Calculated properties

| formula | symmetry | method | total magnetic moment per formula unit [μB] |
|---|---|---|---|
| In1 N1 Ti1 Zr1 | #164 | r²SCAN | 0.00 |
| TiV2O4 | P2/m | r2SCAN+U | 0.00 |
| Ag1 Bi1 | #194 | r2SCAN+rVV10 | 0.00 |
| Ti3Co | Pm-3n | GGA-PBE | 0.00 |